Zn2Sn2As3N [C2]
functional: r²SCAN + spin-orbit coupling
remark: The undoped crystal's own electrons and holes change the coefficient by 10 μV/K or more up to 10¹⁹ per cm³ at 300 K, up to 10²⁰ at 600 K and up to 10²⁰ at 900 K, and the second set's often at heavier doping and lower temperature too. Those values, of which some even have their sign reversed, hang on the gap, and on giving electrons and holes the same relaxation time. r2SCAN usually makes a gap too narrow. HSE06 gives these bands a gap of 0.27 eV
lowest principal conductivity over scattering time at room temperature without doping: 0.26 ×10¹⁸ per Ω m s
lowest principal conductivity over scattering time at 600 K without doping: 0.86 ×10¹⁸ per Ω m s
lowest principal conductivity over scattering time at 900 K without doping: 1.8 ×10¹⁸ per Ω m s

RbBiSiS4 [P21/c]
functional: r²SCAN + spin-orbit coupling
σ/τ (undoped, best-conducting axis, 900 K): 0.00016 ×10¹⁸ per Ω m s
intrinsic conductivity per relaxation time σ/τ at 900 K along the second most conductive axis: 0.00011 ×10¹⁸ per Ω m s
lowest principal conductivity over scattering time at 900 K without doping: 1e-05 ×10¹⁸ per Ω m s

Ba2HfSe2S2 [I4/mmm]
functional: HSE06 + spin-orbit coupling
σ/τ at zero doping and T = 600 K: 3.4e-05 ×10¹⁸ per Ω m s
σ/τ at zero doping and T = 900 K: 0.0042 ×10¹⁸ per Ω m s

AuP [Imma]
functional: r²SCAN + spin-orbit coupling
remark: The undoped crystal's own electrons and holes change the coefficient by 10 μV/K or more up to 10¹⁸ per cm³ at 600 K and up to 10¹⁹ at 900 K, and the second set's often at heavier doping and lower temperature too. Those values hang on the gap, and on giving electrons and holes the same relaxation time. r2SCAN usually makes a gap too narrow. HSE06 gives these bands a gap of 1.19 eV
undoped electrical conductivity over relaxation time along the a axis at 600 K: 0.011 ×10¹⁸ per Ω m s
undoped electrical conductivity over relaxation time along the a axis at 900 K: 0.25 ×10¹⁸ per Ω m s
σb/τ (undoped, 600 K): 0.0076 ×10¹⁸ per Ω m s
σb/τ (undoped, 900 K): 0.17 ×10¹⁸ per Ω m s
relaxation-time-normalized electrical conductivity of the undoped crystal parallel to the c axis at 600 K: 0.0034 ×10¹⁸ per Ω m s
relaxation-time-normalized electrical conductivity of the undoped crystal parallel to the c axis at 900 K: 0.078 ×10¹⁸ per Ω m s

Zr3Pd4Bi4 [I-42m]
functional: HSE06 + spin-orbit coupling
σ/τ at zero doping and T = 300 K: 5.4e-05 ×10¹⁸ per Ω m s
σ/τ at zero doping and T = 600 K: 0.029 ×10¹⁸ per Ω m s
σ/τ at zero doping and T = 900 K: 0.32 ×10¹⁸ per Ω m s

Sr3GeO [Imma]
functional: HSE06 + spin-orbit coupling
undoped electrical conductivity over relaxation time along the a axis at room temperature: 1.6e-05 ×10¹⁸ per Ω m s
undoped electrical conductivity over relaxation time along the a axis at 600 K: 0.013 ×10¹⁸ per Ω m s
undoped electrical conductivity over relaxation time along the a axis at 900 K: 0.16 ×10¹⁸ per Ω m s
σb/τ (undoped, 300 K): 1.4e-05 ×10¹⁸ per Ω m s
σb/τ (undoped, 600 K): 0.012 ×10¹⁸ per Ω m s
σb/τ (undoped, 900 K): 0.15 ×10¹⁸ per Ω m s

Sr4N2S [Cmcm]
functional: HSE06 + spin-orbit coupling
undoped electrical conductivity over relaxation time along the a axis at 900 K: 0.0020 ×10¹⁸ per Ω m s
σb/τ (undoped, 900 K): 0.0017 ×10¹⁸ per Ω m s
relaxation-time-normalized electrical conductivity of the undoped crystal parallel to the c axis at 900 K: 0.0018 ×10¹⁸ per Ω m s

Ag2ZnSiSe4 [I-4]
functional: r²SCAN + spin-orbit coupling
σ/τ at zero doping and T = 900 K: 0.0024 ×10¹⁸ per Ω m s

Bi2Sn3Te2S4 [R-3m]
functional: HSE06 + spin-orbit coupling
undoped electrical conductivity over relaxation time along the a axis at room temperature: 0.15 ×10¹⁸ per Ω m s
undoped electrical conductivity over relaxation time along the a axis at 600 K: 1.4 ×10¹⁸ per Ω m s
undoped electrical conductivity over relaxation time along the a axis at 900 K: 3.7 ×10¹⁸ per Ω m s

ScAgGe [P-62m]
functional: HSE06 + spin-orbit coupling
σ/τ at zero doping and T = 300 K: 35 ×10¹⁸ per Ω m s
σ/τ at zero doping and T = 600 K: 39 ×10¹⁸ per Ω m s
σ/τ at zero doping and T = 900 K: 44 ×10¹⁸ per Ω m s

Cu2SiSeS2 [Imm2]
functional: HSE06 + spin-orbit coupling
σ/τ at zero doping and T = 600 K: 6.2e-05 ×10¹⁸ per Ω m s
σ/τ at zero doping and T = 900 K: 0.0064 ×10¹⁸ per Ω m s

ScSnSe3 [Cmc2_1]
functional: HSE06 + spin-orbit coupling
undoped electrical conductivity over relaxation time along the a axis at room temperature: 140 ×10¹⁸ per Ω m s
undoped electrical conductivity over relaxation time along the a axis at 600 K: 140 ×10¹⁸ per Ω m s
undoped electrical conductivity over relaxation time along the a axis at 900 K: 140 ×10¹⁸ per Ω m s
σb/τ (undoped, 300 K): 4.1 ×10¹⁸ per Ω m s
σb/τ (undoped, 600 K): 4.1 ×10¹⁸ per Ω m s
σb/τ (undoped, 900 K): 4.1 ×10¹⁸ per Ω m s

HoMgIn [P-62m]
functional: DFT-HSE06
σ/τ at zero doping and T = 300 K: 79 ×10¹⁸ per Ω m s
σ/τ at zero doping and T = 600 K: 79 ×10¹⁸ per Ω m s
σ/τ at zero doping and T = 900 K: 79 ×10¹⁸ per Ω m s

Ag2Mo2O7 [P-1]
functional: r²SCAN + spin-orbit coupling
σ/τ (undoped, best-conducting axis, 900 K): 6.2e-05 ×10¹⁸ per Ω m s
intrinsic conductivity per relaxation time σ/τ at 900 K along the second most conductive axis: 3.6e-05 ×10¹⁸ per Ω m s
lowest principal conductivity over scattering time at 900 K without doping: 1.4e-05 ×10¹⁸ per Ω m s

BeCdSn2P4 [I-4]
functional: HSE06 + spin-orbit coupling
undoped electrical conductivity over relaxation time along the a axis at 900 K: 0.00056 ×10¹⁸ per Ω m s
relaxation-time-normalized electrical conductivity of the undoped crystal parallel to the c axis at 900 K: 0.00033 ×10¹⁸ per Ω m s

Sr5Ge3 [I4/mcm]
functional: HSE06 + spin-orbit coupling
σ/τ at zero doping and T = 300 K: 11 ×10¹⁸ per Ω m s
σ/τ at zero doping and T = 600 K: 14 ×10¹⁸ per Ω m s
σ/τ at zero doping and T = 900 K: 18 ×10¹⁸ per Ω m s

Ba4As2S [I-42d]
functional: HSE06 + spin-orbit coupling
σ/τ at zero doping and T = 900 K: 0.00017 ×10¹⁸ per Ω m s

CuInTeS [R3m]
functional: HSE06 + spin-orbit coupling
undoped electrical conductivity over relaxation time along the a axis at room temperature: 46 ×10¹⁸ per Ω m s
undoped electrical conductivity over relaxation time along the a axis at 600 K: 47 ×10¹⁸ per Ω m s
undoped electrical conductivity over relaxation time along the a axis at 900 K: 51 ×10¹⁸ per Ω m s
relaxation-time-normalized electrical conductivity of the undoped crystal parallel to the c axis at room temperature: 23 ×10¹⁸ per Ω m s
relaxation-time-normalized electrical conductivity of the undoped crystal parallel to the c axis at 600 K: 24 ×10¹⁸ per Ω m s
relaxation-time-normalized electrical conductivity of the undoped crystal parallel to the c axis at 900 K: 26 ×10¹⁸ per Ω m s

TiS5 [Cmcm]
functional: r²SCAN + spin-orbit coupling
remark: The undoped crystal's own electrons and holes change the coefficient by 10 μV/K or more up to 10¹⁹ per cm³ at 300 K, up to 10¹⁹ at 600 K and up to 10²⁰ at 900 K, and the second set's often at heavier doping and lower temperature too. Those values, of which some even have their sign reversed, hang on the gap, and on giving electrons and holes the same relaxation time. r2SCAN usually makes a gap too narrow. HSE06 gives these bands a gap of 0.06 eV
σ/τ at zero doping and T = 300 K: 3.3 ×10¹⁸ per Ω m s
σ/τ at zero doping and T = 600 K: 9.0 ×10¹⁸ per Ω m s
σ/τ at zero doping and T = 900 K: 14 ×10¹⁸ per Ω m s

CaYCuSe2S [Cmcm]
functional: HSE06 + spin-orbit coupling
undoped electrical conductivity over relaxation time along the a axis at 900 K: 7.9e-05 ×10¹⁸ per Ω m s
σb/τ (undoped, 900 K): 4.3e-05 ×10¹⁸ per Ω m s
relaxation-time-normalized electrical conductivity of the undoped crystal parallel to the c axis at 900 K: 3.9e-05 ×10¹⁸ per Ω m s

Ge3TeSe2 [P2_1/m]
functional: HSE06 + spin-orbit coupling
lowest principal conductivity over scattering time at room temperature without doping: 0.00027 ×10¹⁸ per Ω m s
lowest principal conductivity over scattering time at 600 K without doping: 0.037 ×10¹⁸ per Ω m s
lowest principal conductivity over scattering time at 900 K without doping: 0.22 ×10¹⁸ per Ω m s

Bi2MoO6 [Cmce]
functional: r²SCAN + spin-orbit coupling
remark: The undoped crystal's own electrons and holes change the coefficient by 10 μV/K or more up to 10¹⁹ per cm³ at 600 K and up to 10²⁰ at 900 K, and the second set's often at heavier doping and lower temperature too. Those values, of which some even have their sign reversed, hang on the gap, and on giving electrons and holes the same relaxation time. r2SCAN usually makes a gap too narrow
relaxation-time-normalized electrical conductivity of the undoped crystal parallel to the c axis at room temperature: 0.00098 ×10¹⁸ per Ω m s
relaxation-time-normalized electrical conductivity of the undoped crystal parallel to the c axis at 600 K: 0.27 ×10¹⁸ per Ω m s
relaxation-time-normalized electrical conductivity of the undoped crystal parallel to the c axis at 900 K: 2.0 ×10¹⁸ per Ω m s

C12H2AgBr2N4 [P-1]
functional: HSE06 + spin-orbit coupling
σ/τ at zero doping and T = 300 K: 9e-05 ×10¹⁸ per Ω m s
σ/τ at zero doping and T = 600 K: 0.037 ×10¹⁸ per Ω m s
σ/τ at zero doping and T = 900 K: 0.26 ×10¹⁸ per Ω m s

As2TeSe2 [R3m]
functional: HSE06 + spin-orbit coupling
undoped electrical conductivity over relaxation time along the a axis at 600 K: 0.012 ×10¹⁸ per Ω m s
undoped electrical conductivity over relaxation time along the a axis at 900 K: 0.24 ×10¹⁸ per Ω m s
relaxation-time-normalized electrical conductivity of the undoped crystal parallel to the c axis at 600 K: 0.0052 ×10¹⁸ per Ω m s
relaxation-time-normalized electrical conductivity of the undoped crystal parallel to the c axis at 900 K: 0.098 ×10¹⁸ per Ω m s